Y₄RuCo (I422, #97) was studied in r2SCAN+rVV10, where its conventional cell volume (Z = 2) equals 283.5 Å³.